DFT results

Compound, Space group, Theory, Spread of the adsorption energy of H over BEEF-vdW's ensemble [eV]
GeSiTi(010) slab, Cmcm, the study of adsorption in BEEF-vdW (on RPBE's structures), 0.14